Calculations on Ge1 Pd1 Ru1 Si1 [P4mm, No. 99] with MACE-MPA-0 (machine-learned potential) yield a cell volume of 57.87 Å³, a number of formula units Z of 1 and a volume per atom of 14.47 Å³.
With DFT (PBEsol), we obtain for Ba2 Mg1 Si2 Sr1 [Pmc2₁, No. 26] a volume of the unit cell (Z = 2) of 366.9 Å³.
Calculations on L11 CoPt with SevenNet-0 (machine-learned potential) yield a cell volume (hexagonal axes) of 82.31 Å³ and a number of atoms in the cell of 6.
With DFT (PBEsol), we obtain for Cu1 O1 [P4₂/mmc, No. 131] a volume of the conventional unit cell (Z = 2) of 42.65 Å³.
With r2SCAN meta-GGA, we obtain for C6 Si2 Ta3 W1 [P3m1, No. 156] a unit cell volume (Z = 1) of 152.3 Å³.
With r2SCAN meta-GGA, we obtain for Li1 O4 Re1 [C2/m, No. 12] a volume of the conventional unit cell (48 atoms) of 654.7 Å³ and a volume per atom of 13.64 Å³.
Calculations on diamond cubic Si with DFT (PBEsol) yield a cell volume V of 160.2 Å³ and a number of atoms in the cell of 8.
With r2SCAN meta-GGA, we obtain for Os3 Te8 [R3̄, No. 148] a unit cell volume (hexagonal axes) of 826.0 Å³ and a number of formula units Z of 3.
With DFT-LDA, we obtain for Sr4Bi3 [I-43d] a unit cell volume of 972.8 Å³ and a number of atoms in the cell of 28.
With PET-OMAD-S (machine-learned potential), we obtain for Bi1 La4 P2 Te1 [P2/m, No. 10] a volume of the unit cell of 242.7 Å³ and a number of atoms in the cell of 8.
With HSE06 hybrid DFT, we obtain for cubic BaZrO₃ [Pm3̄m, No. 221] a unit cell volume of 73.70 Å³ and a number of atoms in the cell of 5.
With PET-OMat-S (machine-learned potential), we obtain for AlIn3NP3 [Cm] a unit cell volume (Z = 2) of 349.4 Å³.
Calculations on Te1 Y2 Zn2 [P6̄m2, No. 187] with r2SCAN+rVV10 yield a conventional cell volume (Z = 1) of 120.3 Å³.
Calculations on C2 Ca1 O6 Zn1 [Pmna, No. 53] with PBE0 yield a conventional cell volume of 487.2 Å³, a number of formula units Z of 4 and a volume per atom of 12.18 Å³.
Calculations on Mn1 P1 Se3 [R3̄, No. 148] with HSE06 hybrid DFT yield a unit cell volume (hexagonal axes, Z = 6) of 802.5 Å³.
With r2SCAN meta-GGA, we obtain for In2 O5 Ta2 [Pm, No. 6] a unit cell volume (Z = 2) of 308.2 Å³.